Calculations on Cs3SbCl7 in P4/mbm, no. 127 with r²SCAN+rVV10 yield a volume of 33.8 Å³ per atom.
Calculations on LiNbIrGa in F-43m with hybrid DFT (HSE06) yield a calculated band gap of 1.00 eV.